Crystal	Space group	Case	Method	Remark	Result
CNTi2V2	Pm	-	PBEsol	doubtful: it relaxed to a cell whose proportions differ from the given one's by over 8%	lowest zone-center optical phonon frequency (negative if imaginary) 108.0 1/cm; electron-phonon coupling strength λ 0.424; electron mean free path at 300 K 3.363 nm
ordered Sr0.5Ca0.5Bi2O4	Cm	biaxially strained by +2.4% in the (100) plane, cell otherwise fixed	r²SCAN+D3(BJ)	-	lowest zone-center optical phonon frequency (negative if imaginary) 32.43 1/cm
Fe4TiSi3	P4/mmm	-	PBEsol	-	lowest zone-center optical phonon frequency (negative if imaginary) 205.4 1/cm
HgZn5Se2Te4	P3m1	-	PET-OMAD-S (machine-learned potential)	-	lowest zone-center optical phonon frequency (negative if imaginary) 20.84 1/cm; directionally averaged lattice thermal conductivity κ_L at 300 K 2.805 W/(m K); κ_L perpendicular to c at 300 K 3.412 W/(m K); lattice thermal conductivity in the c direction at 300 K 1.593 W/(m K); average lattice thermal conductivity of the isotopically pure crystal at 300 K 2.866 W/(m K)
InNiRhZr	F-43m	-	PBEsol	-	lowest zone-center optical phonon frequency (negative if imaginary) 112.8 1/cm
Si2TaZr3	P-3m1	-	PET-OMat-S (machine-learned potential)	-	lowest zone-center optical phonon frequency (negative if imaginary) 113.1 1/cm
GeV5	Cmmm	pressurized to 10 GPa	PBEsol	-	lowest zone-center optical phonon frequency (negative if imaginary) 132.8 1/cm
Ca2CuNi2	Immm	-	PBEsol	-	lowest zone-center optical phonon frequency (negative if imaginary) 116.9 1/cm; electron-phonon coupling strength λ 0.169; electron mean free path at 300 K 13.66 nm